Calculated properties

crystal, space group, theory, result
HfAgGa2, P4/mmm, DFT-r2SCAN, free-carrier plasma energy without interband screening 5.42 eV; lowest unscreened intraband plasma energy over electric-field directions 5.00 eV; lowest plasmon energy ħω_pl 14.16 eV; solar absorptance of an opaque sample 42 %; visible light transmittance of a 10 nm film 18 %; bandwidth of hyperbolic dispersion 0.00 eV
cubic BaRuO3, -, DFT-r2SCAN, free-carrier plasma energy without interband screening 4.24 eV; lowest plasmon energy ħω_pl 1.63 eV; width of the transparent region above the plasmon frequency 0.24 eV; solar absorptance of an opaque sample 57 %; visible light transmittance of a 10 nm film 80 %; interband ε_2 averaged over 800–2500 nm 1.5
Y8Si5As, I-4, DFT-r2SCAN, free-carrier plasma energy without interband screening 1.58 eV; lowest plasmon energy ħω_pl 14.75 eV; solar absorptance of an opaque sample 53 %; visible light transmittance of a 10 nm film 33 %; bandwidth of hyperbolic dispersion 0.00 eV; interband ε_2 averaged over 800–2500 nm 21
Ca3La3Ge4, Amm2, DFT-r2SCAN, free-carrier plasma energy without interband screening 1.58 eV; lowest unscreened intraband plasma energy over electric-field directions 0.97 eV; lowest plasmon energy ħω_pl 12.95 eV; solar absorptance of an opaque sample 54 %; visible light transmittance of a 10 nm film 26 %; bandwidth of hyperbolic dispersion 0.00 eV
CaPtGa3, I4mm, DFT-r2SCAN, free-carrier plasma energy without interband screening 6.04 eV; lowest unscreened intraband plasma energy over electric-field directions 5.86 eV; lowest plasmon energy ħω_pl 13.84 eV; localized surface plasmon resonance quality factor −ε_1/ε_2 at 633 nm 0.79; solar absorptance of an opaque sample 32 %; visible light transmittance of a 10 nm film 27 %
Pr2Ni5B4, C2/m, DFT-r2SCAN, free-carrier plasma energy without interband screening 3.01 eV; lowest unscreened intraband plasma energy over electric-field directions 2.19 eV; lowest plasmon energy ħω_pl 15.83 eV; localized surface plasmon resonance quality factor −ε_1/ε_2 at 633 nm 0.07; solar absorptance of an opaque sample 45 %; visible light transmittance of a 10 nm film 29 %
AuSn, Fm-3m, DFT-r2SCAN, free-carrier plasma energy without interband screening 10.27 eV; lowest plasmon energy ħω_pl 10.37 eV; localized surface plasmon resonance quality factor −ε_1/ε_2 at 633 nm 0.92; solar absorptance of an opaque sample 14 %; visible light transmittance of a 10 nm film 14 %; interband ε_2 averaged over 800–2500 nm 16
YScNi2Si4, Amm2, DFT-r2SCAN, free-carrier plasma energy without interband screening 4.70 eV; lowest unscreened intraband plasma energy over electric-field directions 3.95 eV; lowest plasmon energy ħω_pl 17.39 eV; solar absorptance of an opaque sample 46 %; visible light transmittance of a 10 nm film 24 %; bandwidth of hyperbolic dispersion 0.00 eV